Calculated properties

At the r2SCAN level, V(Mg) (q = 0) in magnesium silicide (space group Fm-3m, No. 225) (Mg-rich) shows a unrelaxed formation energy of 2.20 eV and a change of net moment of 0.0 μB.
At the r2SCAN level, a neutral Ni vacancy in Ni20AlB14 (space group Fm-3m) (site 48h at 0 0.17 0.17, Ni-rich) shows a unrelaxed formation energy of 1.54 eV and a change of net moment of 0.0 μB.
At the r2SCAN level, a neutral Ru vacancy in Zr2V3Ru (space group P63/mmc) (Ru-rich) shows a unrelaxed formation energy of 4.60 eV and a change of net moment of 2.2 μB.
At the r2SCAN level, a neutral Ni vacancy in hcp Ni (space group P63/mmc) (Ni-rich) shows a unrelaxed formation energy of 1.43 eV and a change of net moment of -0.3 μB.
According to r2SCAN, V(Cr) (q = 0) in Cr3NNb3 (space group Fd-3m, No. 227) (32e site (0.2, 0.2, 0.2), under Cr-rich conditions) has a unrelaxed formation energy of 2.61 eV and a change of net moment of -0.3 μB.
At the r2SCAN level, V(Bi) (q = 0) in BiNd2O2 (space group I4/mmm, No. 139) (Bi-rich) shows a unrelaxed formation energy of 1.55 eV.
At the r2SCAN level, V(Sn) (q = 0) in Ag2Sn2Sr (space group I4/mmm, No. 139) (Sn-rich) shows a unrelaxed formation energy of 1.68 eV and a change of net moment of 0.0 μB.
According to r2SCAN, V(Ni) (q = 0) in As3Ni5Sr (space group Cmcm, No. 63) (Wyckoff position 8f (0, 0.19, 0.57), in the Ni-rich limit) has a unrelaxed formation energy of 0.57 eV and a change of net moment of 0.0 μB.
At the r2SCAN level, V(Zn) (q = 0) in zinc oxide (space group F-43m, No. 216) (Zn-rich) shows a unrelaxed formation energy of 6.65 eV and a change of net moment of 1.8 μB.
According to r2SCAN, V(U) (q = 0) in sodium monouranate (space group Pbam, No. 55) (U-rich) has a unrelaxed formation energy of 22.87 eV and a change of net moment of 0.0 μB.
At the r2SCAN+rVV10 level, V(H) (q = 0) in C20H24CuN18O8 (space group P-1, No. 2) (2i, frac. coords. 0.43 0.81 0.41, μ_H at the H-rich limit) shows a unrelaxed formation energy of 2.55 eV and a change of net moment of 1 μB.
At the r2SCAN level, V(O) (q = 0) in LaO6Y3 (space group Ia-3, No. 206) (O-rich) shows a unrelaxed formation energy of 7.07 eV and a change of net moment of 0.0 μB.